Calculated properties

When ordered Ga2.5Al0.5NAs2 (space group P3m1, trigonal) is calculated with PET-OMat-S (machine-learned potential), the wavenumber of the lowest-lying optical phonon at the Brillouin zone centre (negative if imaginary) is 38.46 cm-1.
We ran r2SCAN+rVV10 on Bi2Te3-type indium(III) telluride (space group R-3m, rhombohedral) and found that its wavenumber of the lowest-lying optical phonon at the Brillouin zone centre (negative if imaginary) is -37.83 cm-1.
When intermetallic LaYCu2Al6 (space group Amm2, orthorhombic) (on the lattice of LaYCu2In6) is calculated with PBEsol, the wavenumber of the lowest-lying optical phonon at the Brillouin zone centre (negative if imaginary) is 56.23 cm-1.
When ordered In0.25Al0.75P0.75Sb0.25 (space group P3m1, trigonal) is calculated with LDA, the wavenumber of the lowest-lying optical phonon at the Brillouin zone centre (negative if imaginary) is 44.17 cm-1.
We ran HSE06 on CsCd2BO3BrCl (space group R3, rhombohedral) and found that its wavenumber of the lowest-lying optical phonon at the Brillouin zone centre (negative if imaginary) is 25.00 cm-1.
We ran PBEsol on Fe2CoGe (iron cobalt germanide) (space group P4/mmm, tetragonal) (-0.5% biaxial strain in the (100) plane) and found that its wavenumber of the lowest-lying optical phonon at the Brillouin zone centre (negative if imaginary) is 156.0 cm-1.
When ScAu5Si (scandium gold silicide) (space group P4/mmm, tetragonal) is calculated with MACE-MPA-0 (machine-learned potential), the wavenumber of the lowest-lying optical phonon at the Brillouin zone centre (negative if imaginary) is 50.03 cm-1.
When ordered ZrTaSi0.5Ge0.5 (space group Imma, orthorhombic) is calculated with r²SCAN, the wavenumber of the lowest-lying optical phonon at the Brillouin zone centre (negative if imaginary) is 63.09 cm-1.
When CaZn2Ge2 (calcium zinc germanide) (space group C2/m, monoclinic) is calculated with MACE-MPA-0 (machine-learned potential) (remark: doubtful), the wavenumber of the lowest-lying optical phonon at the Brillouin zone centre (negative if imaginary) is 22.60 cm-1.
When L12 FePt3 (space group Pm-3m, cubic) (+3% uniaxial strain along [110]) is calculated with MEAM (force field) (remark: not the ground state), the wavenumber of the lowest-lying optical phonon at the Brillouin zone centre (negative if imaginary) is 111.1 cm-1.
When Ca2BiI (calcium bismuth iodide) (space group R-3m, rhombohedral) is calculated with optB88-vdW, the wavenumber of the lowest-lying optical phonon at the Brillouin zone centre (negative if imaginary) is 43.57 cm-1.
We ran r²SCAN on TaWGeSi3 (space group P4mm) and found that its wavenumber of the lowest-lying optical phonon at the Brillouin zone centre (negative if imaginary) is 139.1 cm-1.
We ran PET-OMat-S (machine-learned potential) on Hf4CN3 (space group Pmmm, orthorhombic) and found that its wavenumber of the lowest-lying optical phonon at the Brillouin zone centre (negative if imaginary) is 101.1 cm-1.
When MoPt2-type VPt2 (space group Immm) (+2% biaxial strain in the (001) plane) is calculated with PET-MAD-S 1.6 (machine-learned potential), the wavenumber of the lowest-lying optical phonon at the Brillouin zone centre (negative if imaginary) is 92.42 cm-1.
When rutile iridium oxide (+3.38% shear strain between [100] and [001]) is calculated with PBEsol, the wavenumber of the lowest-lying optical phonon at the Brillouin zone centre (negative if imaginary) is 176.7 cm-1.
We ran SG4 on AlB4P3As2 (space group R3m, rhombohedral) and found that its wavenumber of the lowest-lying optical phonon at the Brillouin zone centre (negative if imaginary) is 78.94 cm-1.